CaMn$_{2}$NP (Cmcm, no. 63); PBEsol+DMFT; γ: 38.215 mJ/(mol K²)